First-principles data

We ran Boltzmann equation in PET-OMat, on a structure that the potential relaxed and DFT didn't on CrVO4-III (temperature: 300, grain: 50) and found that its mean width of the phonons, as a share of their frequency, at 300 K by the Boltzmann equation in a learned potential is 0.71 %, its share of the lattice thermal conductivity that is tunnelling between modes at 300 K by the Boltzmann equation in a learned potential is 0.99 %, its share of the heat-carrying phonons' scattering that is by four-phonon collisions at 300 K by the Boltzmann equation in a learned potential is 4.1 % and its free path beyond which half of the heat is carried at 300 K by the Boltzmann equation in a learned potential is 57.4 nm.